Calculated properties

[HSE06 + SOC] MgTa2O6 (P321), hole carriers: peak thermoelectric power factor per relaxation time at 300 K = 26 ×10¹⁰ W/(m K² s), peak thermoelectric power factor per relaxation time at 600 K = 29 ×10¹⁰ W/(m K² s), peak thermoelectric power factor per relaxation time at 900 K = 26 ×10¹⁰ W/(m K² s)
[HSE06] Bi in place of Si at the interface of NiSi(001) on Si(001), 1.12×10¹⁴ per cm² (remark: a lone dopant may differ; an idealized interface; the same calculation in r2SCAN failed its lab check): change in electron barrier height upon doping = -0.12 eV
[r2SCAN] KSr2Nb3O9 (P-3m1): interband imaginary permittivity ε″ at 0.5 eV = 2.0, interband imaginary permittivity ε″ at 0.75 eV = 0.49, interband imaginary permittivity ε″ at 1 eV = 0.18, interband imaginary permittivity ε″ at 1.25 eV = 0.08, interband imaginary permittivity ε″ at 1.5 eV = 0.04, interband imaginary permittivity ε″ at 2 eV = 0.02
[r2SCAN] Ta2V (P4/nmm), in the Ta2Mo lattice: lowest zone-center optical phonon frequency (negative if imaginary) = 51.40 cm^-1
[r2SCAN] Pd5Cu2Au4 (C2/m): lightness (L*) = 82, CIELAB a* (+ red, − green) = 1, b* coordinate in CIELAB colour space = 6, C* = 6
[r2SCAN] Ca2Ir2Zn (Immm): single-crystal elastic constant C44 = 27.8 GPa, single-crystal elastic constant C55 = 34.7 GPa, single-crystal elastic constant C66 = 54.6 GPa
[r2SCAN+rVV10 with HSE06 band edges] cubic SiC2N4(110) covered by cubic PbTiO3(110): barrier height for holes going from the film to the substrate = 0.32 eV, barrier height for electrons going from the substrate to the film = -2.54 eV
[r2SCAN + SOC] RbMg4Mn6O15 (Im-3m): Mn orbital moment for magnetization along the a axis = -0.013 Bohr magnetons